## Fe76B16Zr8 glass
r2SCAN results
remark: a learned potential made the glass
dens.: 7.29 g/cm^3

## orthorhombic Pt8Ho2B (space group Amm2)
r2SCAN results
mass per unit volume: 16.88 g/cm^3
formation energy with respect to competing phases: 35 meV per atom
DOS at EF: 0.41 per eV per atom

## tetragonal ZnPd3La2Sb4 (space group P-4m2)
r2SCAN results
mass per unit volume: 8.26 g/cm^3

## monoclinic K7P (space group C2/c)
r2SCAN results
mass per unit volume: 0.93 g/cm^3
formation energy with respect to competing phases: 62 meV per atom
cohesive energy of the solid: 1.28 eV atom⁻¹
DOS at EF: 0.49 per eV per atom

## hexagonal Ta7Ni3O19 (space group P63/m)
r2SCAN results
mass per unit volume: 8.59 g/cm^3
formation energy with respect to competing phases: 122 meV per atom
cohesive energy of the solid: 6.89 eV atom⁻¹

## SrCu2O3 (space group I41/amd)
r2SCAN+U results
mass per unit volume: 5.42 g/cm^3

## tetragonal InZn2Y2 (space group P4/mbm)
r2SCAN results
mass per unit volume: 6.200 g/cm^3
average nearest-neighbor distance: 2.781 Å
lattice constant a: 7.180 Å
lattice parameter c: 4.399 Å
⟨dNN⟩ (Zn site, 9-fold coordination): 2.951 Å

## Fe68W12Hf11P9 glass
r2SCAN results
remark: a learned potential made the glass
dens.: 10.3 g/cm^3

## SiO2-GeO2-ZrO2 glass (molar ratio 58:30:12)
r2SCAN+rVV10 results
remark: a learned potential made the glass
mass density ρm: 2.984 g/cm^3
Young's modulus (Y): 56.446 GPa
average cation coordination number: 4.125
average bond distance: 1.714 Å
formation energy: -2.655 eV atom⁻¹

## tetragonal ZrAg2CaF8 (space group I-4)
r2SCAN results
mass per unit volume: 4.93 g/cm^3

## CaP (space group Fm-3m)
r2SCAN results
mass per unit volume: 2.35 g/cm^3
cohesive energy of the solid: 3.57 eV atom⁻¹
DOS at EF: 1.047 per eV per atom

## La2Cu3Al5 (space group P4mm)
r2SCAN results
mass per unit volume: 5.24 g/cm^3
formation energy with respect to competing phases: 21 meV per atom
cohesive energy of the solid: 4.21 eV atom⁻¹
DOS at EF: 0.41 per eV per atom

## rhombohedral InAs4Al2N7 (space group R3m)
PBEsol results
mass per unit volume: 4.643 g/cm^3
average nearest-neighbor distance: 1.969 Å
lattice constant a: 3.188 Å
lattice parameter c: 69.04 Å
⟨dNN⟩ (As site, 4-fold coordination): 2.215 Å

## ZnO-SnO2-Al2O3 glass (molar ratio 81.1:13.7:5.3)
r2SCAN+rVV10 results
remark: a learned potential made the glass
mass density ρm: 5.542 g/cm^3
Young's modulus (Y): 99.188 GPa
average cation coordination number: 4.418
average bond distance: 1.977 Å
formation energy: -1.770 eV atom⁻¹

## orthorhombic PtYb2Ge6 (space group Amm2)
r2SCAN results
mass per unit volume: 8.94 g/cm^3

## tetragonal SnHgLi2Se4 (space group I-42m)
r2SCAN+rVV10 results
mass per unit volume: 5.24 g/cm^3
formation energy with respect to competing phases: -12 meV per atom
cohesive energy of the solid: 3.07 eV atom⁻¹
measured: SnHgLi2Se4 (Pmn21): density = 5.219 g/cm³ (single crystal, calculated from X-ray cell)